First-principles data

HSE06 gives the (001) surface of Rb2Pt(CN)4 (Imma) (ending in 2 N over half a plane of Rb and 2 C, from the bulk band edges) a surface ionization energy of 7.0 eV. r²SCAN predicts that Hf2GaAs3 (P-4m2) has a unscreened plasma energy of free electrons of 4.31 eV, a least unscreened plasma energy over polarisations of 2.41 eV, a lowest plasmon of 19.06 eV, a sunlight absorbed by an opaque piece of 49 %, a daylight through a 10 nm film of 34 % and a width of hyperbolic range of 0.00 eV. r²SCAN gives F1 Mg1 Na1 O4 S1 (C2/c) a nearest neighbours (S–O) of 1.48 Å, a nearest neighbours (Mg–F) of 1.89 Å and a nearest neighbours (Na–F) of 2.15 Å. r²SCAN gives a (100)-oriented surface of cuprostibite (Cu<sub>2</sub>Sb) (terminated by Cu<sub>2</sub>Sb over Cu<sub>2</sub>Sb) a surface energy of 0.9 J/m2. r²SCAN gives In2 Pd8 Zr1 (C2/m) an absorption of a small sphere in water (400 to 700 nm) of 14 μm²/μm³ and an absorption of a small sphere in water (700 to 1350 nm) of 5.3 μm²/μm³. r²SCAN gives In3 Mg2 Mn1 S8 (C2/m) a net moment of 0.3 μB/atom. r2SCAN+rVV10 gives the Ta<sub>3</sub>Al<sub>2</sub>C(110)/ZnSe(110) interface a shortest distance across of 2.50 Å and an interface dipole of -0.30 eV. r²SCAN gives Al1 B1 Be1 O4 (Cmcm) a bulk modulus of 259 GPa. r²SCAN gives C3 Cr6 N1 (R3) a nearest neighbours (Cr–N) of 1.95 Å and a nearest neighbours (Cr–C) of 1.96 Å. GGA-PBEsol predicts that ordered GaAs<sub>0.5</sub>Sb<sub>0.5</sub> (P-4m2) (+2.25% biaxial strain in the (001) plane) has a lowest optical phonon at the zone centre (negative if imaginary) of 47.90 cm⁻¹, a mean lattice thermal conductivity at 300 K of 16.20 W/(m K), a lattice thermal conductivity across the c axis at 300 K of 17.35 W/(m K), a lattice thermal conductivity along the c axis at 300 K of 13.91 W/(m K) and a mean lattice thermal conductivity at 300 K with a single isotope of each element of 16.46 W/(m K). r2SCAN + SOC predicts that Cu1 La1 Si1 (P6<sub>3</sub>/mmc) (remark: The undoped crystal's own electrons and holes change the coefficient by 10 μV/K or more up to 10²¹ per cm³ at 300 K, up to 10²¹ at 600 K and up to 10²¹ at 900 K, and the second set's often at heavier doping and lower temperature too. Those values, of which some even have their sign reversed, hang on the overlap, and on giving electrons and holes the same relaxation time. r2SCAN can close a real gap. HSE06 gives these bands no gap) has a undoped conductivity over relaxation time (a, 300 K) of 150 ×10¹⁸ per Ω m s, a undoped conductivity over relaxation time (a, 600 K) of 150 ×10¹⁸ per Ω m s, a undoped conductivity over relaxation time (a, 900 K) of 160 ×10¹⁸ per Ω m s, a undoped conductivity over relaxation time (c, 300 K) of 39 ×10¹⁸ per Ω m s, a undoped conductivity over relaxation time (c, 600 K) of 37 ×10¹⁸ per Ω m s and a undoped conductivity over relaxation time (c, 900 K) of 36 ×10¹⁸ per Ω m s. r2SCAN+rVV10 gives I1 S1 Sm1 (R-3m) (at 600 K) a cubic forces at classical thermal displacements percent of harmonic of 26, a four phonon percent of heat carrying phonons scattering of 14 and a tunnelling percent of conductivity of 8.